DFT results

Compound & Space group & System & Theory & Remark & Result \\
\hline
GaAlAs2 & P3m1 & - & DFT (PBEsol) & - & volume 22.8 Å³/atom \\
Cd2Zn3SSe4 & R3m & -4.5% biaxial strain in the (11-20) plane, other dimensions held & Stillinger-Weber (force field) & - & energy relative to the unstrained cell 50.35 meV/atom; mean in-plane stress, positive in tension -8.294 GPa \\
BaAg2F6 & P-31m & - & PBEsol+U & without LO-TO splitting & highest zone-center phonon 431 cm-1 \\
Rb2NaLuBr6 & Fm-3m & - & HSE06 hybrid DFT & - & computed least direct gap 5.41 eV; computed band gap with spin-orbit coupling 5.31 eV \\
Al9Co2Sr & P6/mmm, hexagonal & Fe atom occupying a Co lattice site, 1 out of 4 & HISS & - & density of states within about 0.4 eV of the Fermi level 0.181 states/eV per atom \\
CuInZr & F-43m, cubic & - & DFT-LDA & - & Poisson's ratio (Hill average) 0.276; longitudinal speed of sound in a polycrystal 5.115 km/s; transverse speed of sound in a polycrystal 2.846 km/s; elastic Debye temperature 354.9 K \\
amorphous Si21Sb13Te66 & - & - & r2SCAN+rVV10 & a learned potential made the glass & harmonic heat capacity (100 K) 0.171 J/(g K); harmonic heat capacity (150 K) 0.196 J/(g K); harmonic heat capacity (200 K) 0.210 J/(g K); harmonic heat capacity (250 K) 0.218 J/(g K); harmonic heat capacity (300 K) 0.222 J/(g K); harmonic heat capacity (400 K) 0.228 J/(g K) \\
CoZn3Zr4 & P4/mmm, tetragonal & - & r2SCAN meta-GGA & - & electrons per atom (filled shells, Zr 4d) 3.5; band centre from the Fermi level (filled shells, Zr 4d) -1.74 eV; electrons per atom (filled shells, Co 3d) 7.7; band centre from the Fermi level (filled shells, Co 3d) -2.35 eV; electrons per atom (filled shells, Zn 3d) 9.9; band centre from the Fermi level (filled shells, Zn 3d) -7.22 eV \\
AgLaNiZn & R3m, rhombohedral & - & DFT (PBEsol) & - & lowest optical phonon at the zone centre (negative if imaginary) 92.27 cm⁻¹ \\
Co3Ni & P-6m2, hexagonal & - & r2SCAN meta-GGA & - & unscreened plasma energy of free electrons 6.94 eV; least unscreened plasma energy over polarisations 6.55 eV; plasmonic quality −ε1/ε2 at 633 nm 0.26; sunlight absorbed by an opaque piece 30 %; daylight through a 10 nm film 13 %; width of hyperbolic range 0.00 eV \\
O6Sc2Sr3 & I4/mmm, tetragonal & Sc antisite on the Sr site, 2a site, fractional coordinates 0, 0, 0, growth limit where the defect forms most readily & r2SCAN with HSE06 band edges & further charges may be stable & formation energy with Fermi level in mid gap -0.54 eV \\
InRh2Y2 & Immm, orthorhombic & (011) slab, outermost layer half a plane of In, subsurface Rh & r2SCAN meta-GGA & - & work function 3.86 eV \\
Mg4PbSe5 & Imm2, orthorhombic & - & revM06 & - & computed smallest direct gap 3.700 eV \\
ScNi & Cmcm & - & r2SCAN meta-GGA & - & states at the Fermi level 0.72 per eV per atom \\
ordered In0.5Ga0.5O & R-3m, rhombohedral & conduction electrons & HSE06 with spin–orbit coupling & - & highest power factor over relaxation time (with a coefficient of at least 100 microvolt per K, 300 K) 12 ×10¹⁰ W/(m K² s); highest power factor over relaxation time (with a coefficient of at least 100 microvolt per K, 600 K) 50 ×10¹⁰ W/(m K² s) \\
Ti3WNi2 & P4/mmm & - & r2SCAN meta-GGA & - & absorption of a small sphere in water (400 to 700 nm) 12 μm²/μm³; absorption of a small sphere in water (700 to 1350 nm) 4.8 μm²/μm³ \\